Simulation summary

Compound, Symmetry, System, Method, Remark, Result
Mg4Ag2ZnGa2, P-1, -, r2SCAN meta-GGA, -, bulk modulus B0 60 GPa
lithium mercury zinc fluoride (LiHgZn2F8), "Cmmm, no. 65", -, r2SCAN meta-GGA, -, distance to the convex hull 34 meV/atom; cohesion energy 3.22 eV atom⁻¹; volumetric mass density 5.44 g/cc; ΔEf with SOC -2.221 eV atom⁻¹
Zr2SiP3, "P-4m2, no. 115", -, r2SCAN meta-GGA, -, density of states at the Fermi level 0.27 per eV per atom
SrZn3Al2, P6/mmm, -, r2SCAN meta-GGA, -, imaginary part of the dielectric constant due to interband transitions at 0.5 eV 35; imaginary part of the dielectric constant due to interband transitions at 0.75 eV 46; imaginary part of the dielectric constant due to interband transitions at 1 eV 55; imaginary part of the dielectric constant due to interband transitions at 1.25 eV 46; imaginary part of the dielectric constant due to interband transitions at 1.5 eV 35; imaginary part of the dielectric constant due to interband transitions at 2 eV 26
lanthanum zinc arsenide (LaZn2As2), "P-3m1, no. 164", "(11-20) facet, film 8.5 angstroms in thickness", r2SCAN meta-GGA, -, calculated energy gap 0.0 eV
Ba2VO9P2(100) slab, "C2/c, no. 15", "top layer O, then O and Ba", r2SCAN+U, -, on-site magnetic moment μ of the outermost V atoms 0.72 μB
barium palladium tantalum oxide (Ba4PdTaO8), "Cmmm, no. 65", "(010) facet, top layer 2 O, then 2 Ba, from the bulk band edges", r2SCAN meta-GGA, -, conduction band minimum below the vacuum level 1.6 eV
ScSbSe3, "R3m, no. 160", -, r2SCAN+rVV10 shifted to the HSE06 gap, -, "calculated E_onset − Eg 0.01 eV; direct absorption onset at α = 10 μm⁻¹ 1.79 eV; α_dir(589 nm) 15 per μm; ideal solar cell efficiency η (thickness L = 0.5 μm, direct absorption) 32.3 %"
amorphous Ga35Sn33Zn32 oxide, -, -, r2SCAN+rVV10, a learned potential made the glass, Cahill-Pohl minimum thermal conductivity at 300 K 0.98 W/m·K; Cahill-Pohl lower limit to the thermal conductivity at high T 1.1 W/m·K; speed of sound (longitudinal) 5.19 km/s; transverse sound speed cT 2.70 km/s
BSiSbN4, "R3, no. 146", -, AM05, doubtful: it includes the strain energy of another functional's geometry, E_f -0.3 eV atom⁻¹
orthorhombic GeS, "Pnma, no. 62", fluorine-on-sulfur substitution (F_S), r2SCAN+rVV10 with HSE06 band edges, -, luminescence band width at 300 K for capture of a hole by the defect with charge -1 0.35 eV
3R-NbSe2, -, "tantalum-on-niobium substitution (Ta_Nb), 25% Ta doping", DFT-LDA, "doubtful: the cells may differ in a second way, such as a distortion that only some of them made, so their differences needn't come from the stated change", N(E) within ~0.4 eV of EF 0.696 states/eV per atom
YPt2In7, I4/mmm, -, r2SCAN meta-GGA, -, elastic constant C11 117 GPa; elastic constant C12 61.7 GPa; elastic constant C13 58.0 GPa; elastic constant C33 127 GPa; elastic constant C44 36.8 GPa; elastic constant C66 40.7 GPa
cesium potassium lithium selenide (CsKLi2Se2), "P4mm, no. 99", -, r2SCAN+rVV10, -, mean atomic volume 27 Å³ per atom
cesium strontium uranium oxide (Cs3Sr2UO6), "C2/m, no. 12", -, r2SCAN+U shifted to the HSE06 gap, -, "index of refraction at 589 nm for light polarized perpendicular to the ab-plane 1.91; refractive index along the a axis at 589 nm 1.92; n (E ∥ b, λ = 589 nm) 1.93"
tantalum chromium gallium carbide (TaCrGaC), "P63mc, no. 186", -, r2SCAN meta-GGA, -, average Bader volume of Ta 13.8 Å^3; average Bader volume of Cr 9.8 Å^3; average Bader volume of Ga 18.5 Å^3; average Bader volume of C 10.7 Å^3
CaCu(AsO4)(OH), P212121, at 300 K, r2SCAN meta-GGA, -, phonon thermal conductivity (κph) 2.9 W/m·K; phonon thermal conductivity of the isotopically pure crystal 2.9 W/m·K; phonon thermal conductivity κph in grains of size 100 nm 2.3 W/m·K; lattice heat diffusivity 1.1 mm²/s; ρc_v 2.60 MJ/(m³ K); mode-heat-capacity-weighted average anharmonic linewidth as a percentage of frequency 2.9
Ba4Au3Ga intermetallic, "Pmm2, no. 25", -, r2SCAN meta-GGA, -, imaginary part of the dielectric constant due to interband transitions at 3 eV 5.0; imaginary part of the dielectric constant due to interband transitions at 5 eV 5.8
glassy In0.52Zn0.48Ox, -, -, r2SCAN+rVV10, a learned potential made the glass; this method failed its lab check; its conductivities tend to be low, thermal conductivity at 600 K from Allen-Feldman theory 0.883 W/m·K
cubic Y2O3, Ia-3, interstitial O next to interstitial O, r2SCAN meta-GGA, -, binding energy (energy cost of separating the pair) for (O_i-O_i)^+2 formed from O_i^+1 + O_i^+1 -0.12 eV; binding energy (energy cost of separating the pair) for (O_i-O_i)^+1 formed from O_i^0 + O_i^+1 0.30 eV; binding energy (energy cost of separating the pair) for (O_i-O_i)^0 formed from O_i^0 + O_i^0 0.10 eV; binding energy (energy cost of separating the pair) for (O_i-O_i)^-2 formed from O_i^-2 + O_i^0 0.35 eV
potassium lead indium fluoride (KPbInF6), "Imma, no. 74", -, r2SCAN meta-GGA, -, distance to the convex hull 77 meV/atom; cohesion energy 4.00 eV atom⁻¹; volumetric mass density 4.88 g/cc; ΔEf with SOC -2.699 eV atom⁻¹
AgP3O8, "C2/m, no. 12", -, r2SCAN meta-GGA, -, effective mass of holes in the [10−1] direction 7.6 m_e; mh* (∥ b) 14 m_e; effective mass of holes in the [101] direction 17 m_e
C10H15NO2, P-1, -, r2SCAN meta-GGA, -, non-SOC r2SCAN band gap 2.70 eV
InBAs2(102) slab, "I-42d, no. 122", -, r2SCAN+rVV10, -, surface IP 5.1 eV